DFT results

MS0 gives cubic CaZnAgGa intermetallic [F4̄3m] a cell volume of 309.6 Å³ and a number of formula units Z of 4.

DFT (PBEsol) gives trigonal CaPb₂Bi₂ intermetallic [P3̄m1] a volume of the unit cell (5 atoms) of 173.7 Å³.

PET-MAD-S 1.6 (machine-learned potential) predicts that hexagonal In₆IrTeSe [P6̄2c] has a volume of the conventional unit cell (18 atoms) of 445.1 Å³.

SevenNet-l3i5 (machine-learned potential) gives Ni3PdPt4Ga4 [Cm] a cell volume V (Z = 2) of 341.5 Å³ and a volume per atom of 14.23 Å³.

HSE06 hybrid DFT gives Ba7SrPb6Ti2O24 [R3] a unit-cell volume (hexagonal axes) of 1759 Å³ and a number of formula units Z of 3.

r2SCAN meta-GGA predicts that hexagonal U₂TaC₃ (uranium tantalum carbide) [P6₃/mmc] has a unit-cell volume (12 atoms) of 161.5 Å³.

MACE-MPA-0+D3(BJ) (machine-learned potential) gives rhombohedral Ca₂SCl₂ [R3̄m] a unit cell volume (hexagonal axes) of 381.3 Å³ and a number of formula units Z of 3.

AM05 gives LiScAuIn [F-43m] a unit cell volume (16 atoms) of 282.8 Å³.

rigid-ion Morse (force field) predicts that GeTiO4 [P312] (remark: doubtful) has a unit cell volume (12 atoms) of 264.2 Å³ and a volume per atom of 22.02 Å³.

r2SCAN meta-GGA gives Tc3BeAlSi4 [Imm2] a unit cell volume (18 atoms) of 225.7 Å³.

PET-OMAD-S (machine-learned potential) gives tetragonal Cu₅Zn₄Al intermetallic [P4/mmm] a cell volume (10 atoms) of 124.0 Å³.

DFT (PBE) predicts that trigonal GeSi₅C₆ [P3m1] has a cell volume (12 atoms) of 129.3 Å³.

HSE06 hybrid DFT predicts that orthorhombic SbNbO₄ [Cmc2₁] has a unit cell volume (24 atoms) of 333.5 Å³.

r2SCAN meta-GGA predicts that monoclinic CrSi₁₁O₂₅ [C2] has a volume of the conventional unit cell (Z = 4) of 2242 Å³ and a volume per atom of 15.15 Å³.

r2SCAN meta-GGA predicts that rhombohedral AgIn₁₂Sn₆ intermetallic [R3̄] has a unit cell volume (hexagonal axes, Z = 3) of 1506 Å³ and a volume per atom of 26.42 Å³.

DFT (PBEsol) predicts that rhombohedral HfNb₂TiSi₄ (hafnium niobium titanium silicide) [R3m] has a unit-cell volume (hexagonal axes) of 405.7 Å³ and a number of formula units Z of 3.

DFT (PBEsol) gives zinc-blende ZnS a unit cell volume of 153.8 Å³ and a number of formula units Z of 4.

r2SCAN meta-GGA predicts that tetragonal Th₂RhC₂ (thorium rhodium carbide) [I4/mmm] has a unit-cell volume (10 atoms) of 179.3 Å³.

r2SCAN+rVV10 predicts that antiperovskite Lu₃InN has a cell volume V of 99.75 Å³ and a number of formula units Z of 1.

HSE06 hybrid DFT predicts that orthorhombic PbTiO₃ (lead titanium oxide) [Imma] has a cell volume V (20 atoms) of 241.4 Å³.

optB88-vdW predicts that trigonal Sc₂Te₂ClI [P3m1] has a unit cell volume of 185.9 Å³ and a number of formula units Z of 1.

r2SCAN+rVV10 predicts that rhombohedral ZrCl (zirconium chloride) [R3̄m] has a conventional cell volume (hexagonal axes, 12 atoms) of 271.0 Å³ and a volume per atom of 22.58 Å³.

r2SCAN meta-GGA predicts that monoclinic Ca₃Al₂P₄ (calcium aluminum phosphide) [C2/c] has a cell volume V of 801.4 Å³ and a number of atoms in the cell of 36.

DFT-LDA predicts that rhombohedral PbCdS₂ (lead cadmium sulfide) [R3̄m] has a unit-cell volume (hexagonal axes, Z = 3) of 265.1 Å³.